According to r²SCAN-L, ZnCd<sub>3</sub>Se<sub>3</sub>Te (P3m1, trigonal) has a cell volume of 233.1 Å³ and a number of formula units Z of 1.
At the HISS+SOC level, Cd3HgZn2Te6 (P3m1) shows a unit-cell volume (Z = 1) of 390.8 Å³ and a volume per atom of 32.57 Å³.